Computed values

Boltzmann equation in the hybrid HSE06 gives BaLaGaO4 (P212121, No. 19) (temperature: 300) a direction-averaged lattice thermal conductivity κ_lat at room temperature from the HSE06 phonon BTE of 1.75 W/(m K), a κL along the lowest-κ direction at room temperature (HSE06, BTE) of 1.68 W/(m K), a κL anisotropy (max/min) at room temperature from the HSE06 phonon BTE of 1.07, a HSE06 average phonon linewidth-to-frequency ratio at room temperature of 3.7 % and a coherence fraction κC/κL at room temperature (HSE06, BTE) of 26.75 %.

Boltzmann equation in the hybrid HSE06 gives RbGa5SnP6 (P3m1, No. 156) (temperature: 300) a direction-averaged lattice thermal conductivity κ_lat at room temperature from the HSE06 phonon BTE of 10.45 W/(m K), a κL along the lowest-κL direction (HSE06, 300 K) of 2.31 W/(m K), a κ_lat anisotropy (most conductive over least conductive direction) at room temperature in HSE06 of 6.3, a HSE06 average phonon linewidth-to-frequency ratio at room temperature of 0.7 % and a coherence fraction κC/κL at room temperature (HSE06, BTE) of 0.68 %.